We ran HSE06 on RuFeIrSi (110) [F-43m, no. 216] (thickness t = 6.2 Å) (remark: doubtful: it includes the strain energy of another functional's geometry) and found that its surface energy is 2.21 J/m2.
We ran r2SCAN on CdV$_4$O$_{11}$ (20-1) [C2/m, no. 12] and found that its surface energy is 0.37 J/m2.
When Y$_3$RuSe$_2$ (130) [Immm, no. 71] is calculated with r2SCAN, the surface energy is 0.65 J/m2.
We ran r2SCAN on indium gallium zinc oxide (11-20) [R3m, no. 160] (thickness t = 5.0 Å) (remark: doubtful: the cells may differ in a second way, such as a distortion that only some of them made, so their differences needn't come from the stated change) and found that its surface energy is 1.36 J/m2.
We ran r2SCAN on silver tetrathiophosphate (001) [I-42m, no. 121] and found that its surface energy is 0.27 J/m2.
We ran r2SCAN on the (114) surface plane of Ta4WGeB2 [I4/mcm] and found that its surface energy is 3.08 J/m2.
When Ag$_3$CuO$_2$ (02-21) [R-3m, no. 166] (O-terminated, with Ag$_3$Cu beneath) is calculated with r2SCAN, the surface energy is 0.50 J/m2.
We ran r2SCAN on sodium beryllate (100) [P2$_1$/c, no. 14] and found that its surface energy is 0.69 J/m2.
When Sm$_4$Ti$_3$O$_{12}$ (01-12) [R-3, no. 148] is calculated with r2SCAN, the surface energy is 1.22 J/m2.
We ran r2SCAN on KPrF$_4$ (100) [Pnma, no. 62] (terminated by half a layer of F, with 2 F and F beneath) and found that its surface energy is 0.63 J/m2.
When wolframite-type gallium orthotantalate (010) [P2/c, no. 13] (terminated by 2 O, with Ga beneath) is calculated with r2SCAN, the surface energy is 0.92 J/m2.
When the (10-10) surface of Zr3Tc2Zn [P-3m1] is calculated with r2SCAN, the surface energy is 2.07 J/m2.
We ran r2SCAN on La$_3$GaO (110) [P4/mmm, no. 123] (thickness t = 8.0 Å) and found that its surface energy is 0.66 J/m2.
We ran r2SCAN on the (110) surface of CuAu2NbTeSe3 [Cm] and found that its surface energy is 0.35 J/m2.
When the (21-34) surface of Lu3AlO6 [R-3] is calculated with r2SCAN, the surface energy is 1.49 J/m2.
We ran r2SCAN+U on 3R-copper(I) ferrite (01-15) (terminated by half a layer of Cu, with O beneath) and found that its surface energy is 1.22 J/m2.
When the (131) surface of Sn5GeO12 [Pmmm] is calculated with r2SCAN+rVV10, the surface energy is 1.70 J/m2.
When the (10-10) surface of Fe4Ni [R-3m] is calculated with r2SCAN, the surface energy is 2.56 J/m2.
When Hf$_5$CuSn$_3$ (0001) [P6$_3$/mcm, no. 193] is calculated with r2SCAN, the surface energy is 1.65 J/m2.
When AuBe5-type ZrNi$_5$ (110) (terminated by half a layer of Ni, with ZrNi$_3$ beneath) is calculated with r2SCAN, the surface energy is 2.41 J/m2.
We ran r2SCAN on the (10-12) surface of BaGa(BO3)F2 [P-62c] and found that its surface energy is 0.79 J/m2.
We ran r2SCAN+rVV10 on lead disulfide (11-21) [P-3m1, no. 164] and found that its surface energy is 0.26 J/m2.
We ran r2SCAN on Y$_3$RhSi$_3$ (010) [C2/m, no. 12] (Y$_3$RhSi$_3$-terminated, with Y$_3$RhSi$_3$ beneath) and found that its surface energy is 1.76 J/m2.
When the (103) surface of Sc2GaGeO2 [P4/mmm] is calculated with PBEsol, the surface energy is 0.91 J/m2.
When the (010) surface of SrLaCuSe3 [P21/m] (4.1 Å film) is calculated with HISS+SOC (remark: doubtful: it includes the strain energy of another functional's geometry), the surface energy is 0.53 J/m2.
When Cu$_4$Si$_5$S$_8$ (110) [I-4m2, no. 119] is calculated with r2SCAN (remark: may be polar), the surface energy is 0.68 J/m2.
When actinium(III) oxide (201) [C2/m, no. 12] is calculated with PBEsol, the surface energy is 0.76 J/m2.
We ran r2SCAN on Na$_2$Se$_2$O$_7$ (001) [P-1, no. 2] and found that its surface energy is 0.23 J/m2.
When distrontium silicate (010) [Fddd, no. 70] (thickness t = 12.7 Å) is calculated with r2SCAN+D3(BJ)-ATM, the surface energy is 1.35 J/m2.
We ran r2SCAN on Np(P$_2$S$_6$)$_2$ (101) [I4$_1$/a, no. 88] (terminated by 2 S, with S and P beneath) and found that its surface energy is 0.23 J/m2.
When CuZn$_3$InS$_5$ (011) [P1, no. 1] is calculated with r2SCAN, the surface energy is 0.48 J/m2.
When Pt$_2$Cu$_{13}$ (-111) [P-1, no. 2] is calculated with r2SCAN, the surface energy is 1.69 J/m2.